WMoGe4 (P4/mmm), (110) surface, 9.3 Å film
functional: HSEsol
calculated band gap: 0.0 eV

AlGaSb2(110) covered by Hf2Ga
functional: r2SCAN with HSE06 band edges
remark: this method failed its lab check
electron barrier: 0.44 eV
hole barrier: 0.41 eV

BaTiO3(110) (P4mm) grown on Y2Ti2O7(110) (Fd-3m)
functional: r2SCAN+rVV10 with HSE06 band edges
valence offset (film less substrate): 0.245 eV
conduction offset (film less substrate): -0.972 eV

CaPdF6 (R-3)
functional: DFT-r2SCAN
elastic constant (C11): 35.9 GPa
elastic constant (C12): 1.8 GPa
elastic constant (C13): 20.3 GPa
elastic constant (C33): 54.5 GPa
elastic constant (C44): 31.6 GPa
elastic constant (C14): -14.1 GPa

Ga3AlO6 (R-3), Al vacancy
functional: DFT-HSE06
emission width at 300 K (electron capture at charge -2): 0.75 eV

tetragonal Ba2Pd4PtBi3 (P-4m2)
functional: r2SCAN+rVV10
nearest neighbours (Pd–Bi): 2.73 Å
nearest neighbours (Pd–Pt): 2.73 Å
nearest neighbours (Ba–Pt): 3.54 Å

SrCa5Au6 (Cmmm)
functional: DFT-r2SCAN
bulk modulus: 53 GPa

tetragonal MoPt8 (I4/mmm)
functional: DFT-HSE06
remark: without LO-TO splitting
highest zone-center phonon frequency: 183 cm⁻¹